Computed values

## La2Ni4ZnGe3 (P-4m2)
r2SCAN results
average vacancy-set energy: 1.44 eV